| crystal | space group | case | functional | remark | result |
|---|---|---|---|---|---|
| rhombohedral CeTh<sub>4</sub>O<sub>10</sub> | R-3m | - | r2SCAN | - | volume 14.4 Å³ per atom |
| Cs2Cu2CrTe4 | C2/m | - | r²SCAN+rVV10 | - | quadrupole coupling size (Cu) 14.1 MHz; highest NQR line (Cu) 7.94 MHz; field gradient Vzz (Cr) 1.20 ×10²¹ V/m²; field gradient's asymmetry (Cr) 0.39; quadrupole coupling size (Cr) 4.34 MHz; highest NQR line (Cr) 2.22 MHz |
| chalcopyrite BeSnP<sub>2</sub> | - | tin antisite on the beryllium site (Sn<sub>Be</sub>), in the growth environment that most promotes this defect | r²SCAN with HSE06 band edges | further charges may be stable | formation energy with Fermi level in mid gap 1.09 eV |
| rhombohedral CoSn<sub>3</sub>F<sub>3</sub> | R3m | - | r²SCAN+rVV10 | - | calculated band gap 1.09 eV |
| orthorhombic ordered CsMg<sub>0.5</sub>Zn<sub>0.5</sub>As | Ibam | - | HSE06 | - | calculated least direct gap 1.30 eV; calculated band gap with spin-orbit coupling 1.17 eV |
| cubic ScPd<sub>3</sub>(100)/orthorhombic Ba<sub>2</sub>In<sub>2</sub>O<sub>5</sub>(100) interface | - | - | r²SCAN+rVV10 | - | shortest distance across 1.87 Å; interface dipole 0.39 eV |
| orthorhombic Mn<sub>2</sub>FeGa<sub>3</sub> | Cmce | - | r2SCAN | - | shear modulus 69.7 GPa; Young's modulus 173 GPa; Poisson ratio 0.24; density 7.58 g/cm³; hydrostatic bulk modulus 113 GPa; universal anisotropy index 0.41 |
| monoclinic Mn<sub>3</sub>Ti(PO<sub>4</sub>)<sub>4</sub> | Pm | - | r²SCAN+U | - | bulk modulus 47 GPa |
| Si | - | complex formed by substitutional boron and substitutional sulfur (B<sub>Si</sub>–S<sub>Si</sub>) | HSE06 | shallow levels aren't counted | highest stable charge 1 e; lowest stable charge 0 e |
| triclinic Li<sub>2</sub>MnV(PO<sub>4</sub>)<sub>2</sub>(OH)<sub>2</sub> | P-1 | - | r²SCAN+U | - | mean Bader charge (Li) 0.91 e; mean Bader charge (Mn) 1.91 e; mean Bader charge (V) 2.07 e; mean Bader charge (H) 0.62 e; mean Bader charge (P) 3.88 e; mean Bader charge (O) -1.48 e |
| orthorhombic InAl<sub>2</sub>N<sub>3</sub> | Imm2 | (010)-plane biaxial strain: +1%, cell clamped out of plane | vdW-DF-cx | - | energy relative to the unstrained cell 2.933 meV/atom; mean in-plane stress, positive in tension 4.022 GPa |
| Ba2Ir2Ga2B | C2/m | (001) surface, ending in Ba over Ga | r2SCAN | - | work function 2.10 eV |